DFT results

DFT-HSE06 gives HgCd2PbSe4 in I-42m a volume of the unit cell of 507.2 Å³ and a number of atoms in the cell of 16. HSEsol gives AuCuAg in P3m1 a unit-cell volume (Z = 1) of 45.90 Å³.